Computed values

[PET-MAD-S 1.6 (machine-learned potential)] BaPb3S4 (Cmmm): unit cell volume (16 atoms) = 453.6 Å³